Simulation summary

hexagonal close-packed Ru, -1.5% [0001] uniaxial strain by EAM (force field) => lowest q = 0 optical phonon frequency ν_opt (minus sign if imaginary) 152.5 cm-1
Ba2Sc3Sn4 [P21/c] by DFT-r2SCAN => volume per atom 29.6 Å³ per atom